Nd₂S₂Te (space group P3̄m1)
functional: DFT-PBE
cell volume: 143.3 Å³
number of formula units Z: 1

La2ScAlO6 (space group R-3)
functional: r²SCAN+rVV10
unit cell volume (hexagonal axes): 358.8 Å³
number of formula units Z: 3
volume per atom: 11.96 Å³

La₈CuZn₂ (space group C2/m)
functional: DFT-r2SCAN
unit cell volume (22 atoms): 668.1 Å³

BaSr₃Zr₂Sn₂O₁₂ (space group I4mm)
functional: MACE-MPA-0 (machine-learned potential)
volume of the conventional unit cell (40 atoms): 580.4 Å³

rutile SnO2 (space group P42/mnm)
functional: TM
unit cell volume: 73.82 Å³
number of atoms in the cell: 6

PbCdSnSe₃ (space group Cm)
functional: PET-OMat-S (machine-learned potential)
cell volume V: 656.3 Å³
number of formula units Z: 4
volume per atom: 27.35 Å³

InB₅N₃P₃ (space group P3m1)
functional: DFT (LDA)
conventional cell volume (Z = 1): 135.1 Å³

Mo₄Cu₃Pt (space group Cmm2)
functional: DFT-r2SCAN
volume of the conventional unit cell (Z = 2): 224.5 Å³

Sc₂InAl₃Cu₃O₁₂ (space group Cm)
functional: SevenNet-0 (machine-learned potential)
volume of the unit cell (42 atoms): 470.8 Å³
volume per atom: 11.21 Å³

Ga(NH₂)F₂ (space group C222₁)
functional: HSE06+D3
volume of the conventional unit cell: 195.8 Å³
number of atoms in the cell: 24

Mg3Hf2Ru (space group P4/mmm)
functional: DFT (LDA)
conventional cell volume: 115.9 Å³
number of formula units Z: 1

Mn₄Pt₂ZnCu (space group C222)
functional: DFT-HSE06
unit cell volume (16 atoms): 237.1 Å³